Calculated properties

Ge₃SiO₈ (space group Cmmm), temperature: 300; HSE06 hybrid DFT; lattice thermal conductivity along c at 300 K by the Boltzmann equation in HSE06 48.10 W/(m K)
CaV₄O₁₁ (space group Cmcm), temperature: 300; HSE06 hybrid DFT; lattice thermal conductivity along c at 300 K by the Boltzmann equation in HSE06 1.62 W/(m K)
pyrite-type SiN₂, temperature: 300; HSE06 hybrid DFT; lattice thermal conductivity along c at 300 K by the Boltzmann equation in HSE06 239.00 W/(m K)